BEEF-vdW run on face-centered cubic palladium finished: spin magnetic moment μ_S on the palladium atom = 0.40 Bohr magnetons